DFT results

r²SCAN+rVV10 gives Hg5Te4S in R3m, No. 160 a net moment of 0.00 μB per formula unit.
DFT-r2SCAN gives Li2AgZnF6 in P1, No. 1 a net moment of 0.00 μB/formula unit.
DFT-HSE06 predicts that Lu2UZrO8 in I-4 has a total magnetic moment of 0.00 μB per formula unit.
DFT-PBEsol gives TiFe5 in F-43m, No. 216 a total spin moment of 9.45 μB/formula unit.
DFT-r2SCAN gives Ag2CoV2Se6 in C2/m, No. 12 a net moment of 3.01 μB/formula unit.
DFT-r2SCAN gives Hf3ZrBN3 in Pm-3m, No. 221 a net moment of 0.00 μB/formula unit.
DFT-r2SCAN gives LiRhIn2 in Fm-3m a total magnetic moment per formula unit of 0.00 μB.
DFT-r2SCAN predicts that hexagonal Mn3Sn has a net moment per formula unit of 0.00 μB.
r²SCAN+U gives ErNi2ScO5 in Cmc21 (remark: 4f moments left out) a magnetic moment per formula unit of 0.00 μB.
r²SCAN+rVV10 gives Li3FeSe2I2 in P-4m2 a magnetic moment of 0.00 μB per formula unit.
DFT-r2SCAN gives TaW4C5 in R3m, No. 160 a total spin moment of 0.00 μB per formula unit.
DFT (LDA) gives MnPtGa in P6_3/mmc, No. 194 a net moment per formula unit of 3.19 μB.
DFT-r2SCAN gives La2TiAu4O2 in P4/mmm, No. 123 (remark: the magnetic order is undecided) a total spin moment of 0.00 μB per formula unit.
HISS gives CuNi2IO6 in R3, No. 146 (remark: another spin order may be lower) a net magnetic moment of 4.0 μB per formula unit.
DFT-r2SCAN gives MoRe3C2 in P-6m2 a magnetic moment per formula unit of 0.00 μB.
r²SCAN+rVV10 predicts that KMnSb in P4/nmm, No. 129 has a magnetic moment of 0.00 μB/formula unit.